{"compound": "Ba₈Ca₇HgMo₈F₅₆", "space_group": "P1, no. 1", "method": "r²SCAN+U", "remark": "the magnetic order is undecided", "net moment [μB per formula unit]": 24.0}
{"compound": "CdCoO₃", "space_group": "Pm3̄m, no. 221", "method": "GGA-PBEsol", "remark": "doubtful; another spin order may be lower", "net moment [μB per formula unit]": 2.46}
{"compound": "Na3Ba2Si2", "space_group": "Cmmm", "method": "r²SCAN", "net moment [μB per formula unit]": 0.00}
{"compound": "GaCr₄S₈", "space_group": "F4̄3m, no. 216", "method": "GGA-PBE", "net moment [μB per formula unit]": 0.00}
{"compound": "NaHgCl3", "space_group": "Pnma", "method": "r²SCAN+rVV10", "net moment [μB per formula unit]": 0.00}
{"compound": "Na₂Gd₂Ti₃O₁₀", "space_group": "I4/mmm, no. 139", "method": "r²SCAN", "net moment [μB per formula unit]": 0.00}
{"compound": "Fe₂NiB₂", "space_group": "P2/m, no. 10", "method": "GGA-PBEsol", "remark": "another spin order may be lower", "net moment [μB per formula unit]": 2.88}
{"compound": "Tl2MnGeTe4", "space_group": "I-42m", "method": "RPBE", "net moment [μB per formula unit]": 0.00}